## Ni3Ta2Si (R-3m, rhombohedral)
r²SCAN results
states at the Fermi level: 0.49 per eV per atom

## monoclinic TiO, calculated at 600 K
r2SCAN+U results
frequency below which heat is carried (50%): 111 cm-1
frequency below which heat is carried (90%): 231 cm-1

## MoRh4Pt4 (I4/mmm), (100) surface, 16.3 Å film
LDA results
work function: 5.5 eV

## Ag3Sc3ZrS8 (R-3m)
r²SCAN results
static dielectric constant: 28